With r2SCAN meta-GGA, we obtain for Nb₂TaMo₃ (space group P2/m) a conventional cell volume of 100.0 Å³, a number of atoms in the cell of 6 and a volume per atom of 16.67 Å³.
With r2SCAN+rVV10, we obtain for Ge₃SSe₂ (space group C2/c) a conventional cell volume (Z = 4) of 505.1 Å³.
With r2SCAN meta-GGA, we obtain for LiPd2H (space group Fd-3m) a conventional cell volume of 484.2 Å³ and a number of formula units Z of 8.
With SevenNet-0 (machine-learned potential), we obtain for CoNi₂Ga₃ (space group P4/mmm) a volume of the unit cell of 73.21 Å³, a number of formula units Z of 1 and a volume per atom of 12.20 Å³.
Calculations on BaSr7Cr8O32 (space group P1) with r2SCAN meta-GGA yield a unit-cell volume of 698.9 Å³ and a number of atoms in the cell of 48.
Calculations on TiO₂ (space group Pnma) with Buckingham (force field) (remark: doubtful: it relaxed to a cell whose proportions differ from the given one's by over 8%) yield a cell volume (Z = 4) of 206.4 Å³.
With PET-OMAD-S (machine-learned potential), we obtain for Zr₂MoRu₃Si₃ (space group Amm2) a unit-cell volume of 268.6 Å³ and a number of formula units Z of 2.
Calculations on C₁₄H₁₄Cl₂N₂OZn (space group P-1) with rVV10 yield a cell volume of 718.8 Å³, a number of formula units Z of 2 and a volume per atom of 10.57 Å³.
Calculations on BeCu₂SnSe₃S (space group P1) with SevenNet-0 (machine-learned potential) yield a cell volume of 169.4 Å³, a number of atoms in the cell of 8 and a volume per atom of 21.17 Å³.
Calculations on NbCoSi (space group Imma) with MACE-MPA-0 (machine-learned potential) yield a cell volume of 156.2 Å³, a number of atoms in the cell of 12 and a volume per atom of 13.02 Å³.
With GGA-PBE, we obtain for PbCdTe₂ (space group R-3m) a unit-cell volume (hexagonal axes, 12 atoms) of 383.5 Å³.
Calculations on ordered Sc₀.₇₅In₀.₂₅N (space group Pm-3m) with WC yield a volume of the conventional unit cell (8 atoms) of 93.34 Å³.
Calculations on InNbO₄ (space group F-43m) with BEEF-vdW yield a volume of the conventional unit cell (Z = 4) of 726.1 Å³.
With r2SCAN meta-GGA, we obtain for Hf9W4Ni (space group P63/mmc) a conventional cell volume (28 atoms) of 551.0 Å³ and a volume per atom of 19.68 Å³.
Calculations on Zn₂WMoN₄ (space group P-6m2) with SCAN+rVV10 yield a cell volume (8 atoms) of 77.86 Å³ and a volume per atom of 9.733 Å³.
With r2SCAN meta-GGA, we obtain for Hf₉Os₄Si (space group P6₃/mmc) a cell volume V of 537.0 Å³ and a number of atoms in the cell of 28.
Calculations on ZrSSe (space group P3m1) with r2SCAN+D3(BJ) yield a volume of the conventional unit cell (3 atoms) of 72.36 Å³.
With MACE-MPA-0 (machine-learned potential), we obtain for CdGeAs₄C₂ (space group P-6m2) a volume of the unit cell (8 atoms) of 138.2 Å³ and a volume per atom of 17.28 Å³.
Calculations on Cr6AgSe8 (space group R-3) with HSE06 hybrid DFT yield a unit-cell volume (hexagonal axes) of 822.6 Å³ and a number of atoms in the cell of 45.
With GGA-PBEsol, we obtain for La₂MnAlS₆ (space group P4/mmm) a volume of the unit cell (10 atoms) of 194.1 Å³.
Calculations on RbKCdTe (space group F-43m) with r2SCAN meta-GGA yield a volume of the conventional unit cell (16 atoms) of 617.3 Å³.
With PET-OMat-S (machine-learned potential), we obtain for Li₃La (space group Pm-3m) a volume of the conventional unit cell (Z = 1) of 108.1 Å³ and a volume per atom of 27.03 Å³.
With MACE-MPA-0 (machine-learned potential), we obtain for VFe2 (space group Immm) a unit cell volume (Z = 2) of 72.74 Å³.
With r2SCAN+rVV10, we obtain for FeMnCo₂Ni₈ (space group P-31m) a conventional cell volume (Z = 1) of 129.3 Å³ and a volume per atom of 10.77 Å³.
With r2SCAN meta-GGA, we obtain for Si₂O₄N (space group Cm) a conventional cell volume (28 atoms) of 429.5 Å³ and a volume per atom of 15.34 Å³.
With HSE06 hybrid DFT, we obtain for CSi₃ (space group Cm) a conventional cell volume (Z = 4) of 231.3 Å³ and a volume per atom of 14.46 Å³.
With r2SCAN meta-GGA, we obtain for ordered Zn₀.₅Cd₀.₅S (space group P4/mmm) a unit cell volume of 73.79 Å³, a number of atoms in the cell of 4 and a volume per atom of 18.45 Å³.
With r2SCAN+rVV10, we obtain for GeSi₂As₃ (space group C2/m) a cell volume of 556.3 Å³ and a number of atoms in the cell of 24.
With r2SCAN meta-GGA, we obtain for Sc2O (space group P63mc) a conventional cell volume (Z = 2) of 93.43 Å³.
Calculations on HfSnSe₂Te₂ (space group P3m1) with rev-vdW-DF2 yield a unit-cell volume (Z = 2) of 340.5 Å³.
With SevenNet-l3i5 (machine-learned potential), we obtain for NaOH (space group Pbcm) a unit-cell volume of 121.4 Å³ and a number of atoms in the cell of 12.
Calculations on SrAuAs (space group P63/mmc) with r2SCAN meta-GGA yield a volume of the unit cell of 148.7 Å³ and a number of formula units Z of 2.